Simulation summary

[r2SCAN+D4] Ca6SeS4 [C2/m]: volume of the conventional unit cell = 557.1 Å³, number of atoms in the cell = 22
[hybrid DFT (HSE06)] Mg4Sn3GeP8 [P1]: volume of the conventional unit cell = 387.6 Å³, number of formula units Z = 1
[PET-OMat-S (machine-learned potential)] CsCu2I3 [Cmcm]: volume of the conventional unit cell (Z = 4) = 911.5 Å³
[DFT (r2SCAN)] anduoite (ruthenium diarsenide): volume of the conventional unit cell (Z = 2) = 101.1 Å³
[DFT (r2SCAN)] WMoIrCu [Pmmm]: volume of the conventional unit cell = 57.08 Å³, number of formula units Z = 1
[DFT (r2SCAN)] VPd2Au [P4/mmm]: volume of the conventional unit cell = 60.25 Å³, number of formula units Z = 1, volume per atom = 15.06 Å³
[DFT-PBEsol] AgCd2GaTe4 [I-42m]: volume of the conventional unit cell = 512.2 Å³, number of formula units Z = 2
[DFT-PBE] rocksalt yttrium monoantimonide [Fm-3m]: volume of the conventional unit cell = 238.9 Å³, number of atoms in the cell = 8, volume per atom = 29.86 Å³
[hybrid DFT (HSE06)] Zn4SeS2Te [Cm]: volume of the conventional unit cell = 366.8 Å³, number of formula units Z = 2
[r2SCAN+U] Na6SrCaFe4(PO4)6 [R-3]: volume of the conventional unit cell (hexagonal axes) = 1537 Å³, number of formula units Z = 3
[r2SCAN+rVV10] ZnGe2P2 [P2]: volume of the conventional unit cell = 1623 Å³, number of formula units Z = 16, volume per atom = 20.29 Å³
[PBEsol+U] Pb2UCoO6 [Fm-3m]: volume of the conventional unit cell = 545.1 Å³, number of atoms in the cell = 40
[HSEsol] Rb2CuSb [Cmme]: volume of the conventional unit cell = 577.9 Å³, number of atoms in the cell = 16
[DFT-PBEsol] Sr2In2O5 [C2/m]: volume of the conventional unit cell = 264.2 Å³, number of formula units Z = 2
[DFT-PBEsol] Sr2ZrPbO6 [R3]: volume of the conventional unit cell (hexagonal axes, Z = 3) = 426.6 Å³
[PET-MAD-S 1.6 (machine-learned potential)] ScInBN3 [P3m1]: volume of the conventional unit cell = 59.24 Å³, number of atoms in the cell = 6